Simulation summary

## Cmc21 Mg2PN3(100) on I-42d CuGaTe2(110)
r2SCAN+rVV10 results
W$_{sep}$: 0.366 J/m2
shortest film–substrate distance: 2.89 Å
dipole potential step across the interface: -1.14 eV

## TaNb$_{4}$V in #123
r²SCAN results
electric field gradient (EFG) V$_{zz}$ at tantalum nuclei: 4.02 ×10²¹ V/m²
η$_{Q}$(Ta): 0.00
unsigned quadrupole coupling constant (QCC) of Ta: 308 MHz
frequency of the uppermost Ta NQR line: 66.0 MHz
electric field gradient (EFG) V$_{zz}$ at vanadium nuclei: -0.87 ×10²¹ V/m²
η$_{Q}$(V): 0.00

## Ba2Cu2STeSe in Cm, +2% biaxial strain in the (001) plane
HSE06 results
minimum optical phonon frequency ω$_{min}$ at the Γ point (imaginary modes negative): 45.56 cm^-1

## Ba$_{2}$SrB$_{6}$O$_{12}$ in #167
r²SCAN results
E$_{f}$: -2.91 eV per atom

## Ba$_{2}$Ti$_{4}$O$_{9}$F$_{2}$ in #12, F-on-O antisite defect (FO), 4i position, fractional coordinates 0.12, 0, 0.35
r2SCAN with HSE06 band edges results
remark: further charges may be stable
ZPL energy for hole capture by the 0 charge state: 3.54 eV
d$_{FC}$ (hole capture, initial charge state 0): 0.86 eV
mean phonon energy E$_{ph}$ for capture of a hole by the 0 charge state: 83 meV
lower bound on the HR factor for hole capture at charge 0: 10.3
classical energy barrier for hole capture by multiphonon emission at charge 0: 2.10 eV
emission maximum assuming radiative hole capture by a center of charge 0: 2.68 eV

## TaCr2Mn in F-43m
optB88-vdW results
minimum optical phonon frequency ω$_{min}$ at the Γ point (imaginary modes negative): 204.3 cm^-1

## NiSi$_{3}$P$_{2}$ in #1
r²SCAN results
nearest-neighbour Si–P distance: 2.24 Å
nearest-neighbour Ni–Si distance: 2.25 Å

## InGaS$_{2}$ in #140
r²SCAN results
lattice constant a: 7.891 Å
c lattice constant: 5.910 Å
mass density: 4.489 g/cm3
mean NN distance: 2.452 Å
average bond length from In to its 6 closest atoms: 2.972 Å

## Cd$_{2}$Ge$_{2}$AsP$_{3}$ in #5
r²SCAN results
stiffness coefficient c$_{46}$: 0.6 GPa

## CrO (chromium monoxide) in #66
r2SCAN+U results
conduction-band density-of-states effective mass: 2.1 mₑ
effective density of states at the conduction band edge at 300 K: 7.7e+19 per cm³
energy offset of the next same-spin conduction band: 0.00 eV
effective hole mass: 2.1 mₑ
density-of-states mass m$_{d}$* for holes: 2.0 mₑ
hole effective density of states (Nv) at 300 K: 7.3e+19 per cm³

## non-crystalline Hf$_{0.86}$Ti$_{0.14}$O$_{2}$
r2SCAN+rVV10 results
remark: a learned potential made the glass; this method failed its lab check; its conductivities tend to be low
κ$_{AF}$(300 K): 0.874 W/m·K
D$_{th}$ at 300 K: 0.335 mm²/s

## Eu$_{3}$GdV$_{4}$O$_{16}$ in #21
r²SCAN results
hole effective density of states (Nv) at 300 K: 7.5e+20 per cm³
ΔE to next VB (same spin): 0.00 eV
ΔE to VB top of opposite spin: 0.28 eV